DFT results

According to r2SCAN shifted to the HSE06 gap, Lu2Ti2O5Se2 (space group #139) has a n(0) of 2.53, an optical dielectric constant of 6.42, an optical constant n at 589 nm of 2.83, a long-wavelength Δn of 0.126, a Δn at 589 nm of 0.362 and a photon energy at which the direct absorption coefficient reaches 1 μm⁻¹ of 2.04 eV. According to DFT (r2SCAN), Ca2ZnWN4 (space group #31) has an optical dielectric constant of 5.24, a lattice contribution to the static dielectric constant of 6.52, a n of 2.29, a birefringence δ of 0.188, a normal-incidence reflectance below the band gap of 0.153 and an αel of 16.9 Å³ per formula unit. According to DFT (r2SCAN), the Mn2Cu3Ga(12-32) surface (space group #166) has a surface energy σ of 1.81 J m⁻². At the r2SCAN with HSE06 band edges level, the As_Hf defect in HfAs2O7 (space group #14) shows a no-phonon line energy for hole trapping by the defect in charge state -1 of 3.18 eV, a relaxation energy for hole capture in charge state -1 of 1.02 eV, an average phonon energy ⟨ħω⟩ for hole trapping at a defect of charge -1 of 74 meV, a crossing-point barrier for nonradiative multiphonon hole capture by the center in charge state -1 of 1.14 eV, a peak emission energy Eem for hole capture at charge -1 (if radiative) of 2.16 eV and a luminescence band width at 300 K for capture of a hole by the defect with charge -1 of 0.69 eV. According to DFT (r2SCAN), PdPt2Te4 (space group #12) has a shear modulus G of 23.5 GPa, a modulus of elasticity of 63.9 GPa, a Poisson's coefficient ν of 0.36, a mass density of 9.89 g/cm3, a bulk modulus of elasticity of 69.5 GPa and a universal anisotropy index (5G_V/GR + KV/KR − 6) of 0.68. According to r2SCAN+rVV10, InSb2Se3 (space group #12) has a net magnetic moment μ of 0.00 μB per atom. According to DFT (r2SCAN), the LuInO3(111) surface (space group #73) has a surface energy σ of 1.05 J m⁻². According to DFT (r2SCAN), Zn4As2IBr (space group #82) has a static k value of 15.7. At the DFT (LDA) level, BaAuInGa2 (space group #44) shows a cell volume per atom of 23.0 Å3/atom. At the r2SCAN + spin-orbit coupling level, CB electrons in Sb2Se3 (space group #11) (remark: The undoped crystal's own electrons and holes change the coefficient by 10 μV/K or more up to 10¹⁹ per cm³ at 600 K and up to 10¹⁹ at 900 K, and the second set's often at heavier doping and lower temperature too. Those values, of which some even have their sign reversed, hang on the gap, and on giving electrons and holes the same relaxation time. r2SCAN usually makes a gap too narrow. HSE06 gives these bands a gap of 0.42 eV) shows a peak relaxation-time-normalized power factor at 300 K with S at least 100 μV K⁻¹ in absolute value of 1.9 ×10¹⁰ W/(m K² s). According to DFT (r2SCAN), La2Pd2Ag3 (space group #12) has a number of electrons in occupied 5d states per La atom of 2.1, a La 5d-band center vs. EF (occupied states) of -2.39 eV, a number of electrons in occupied 4f states per La atom of 0.2, a La 4f-band center vs. EF (occupied states) of -2.46 eV, a number of electrons in occupied 4d states per Pd atom of 9.3 and a Pd 4d-band center vs. EF (occupied states) of -3.23 eV. According to DFT (r2SCAN), the (100) surface of ScGa3O6 (space group P21/m) has a surface energy σ of 0.68 J m⁻².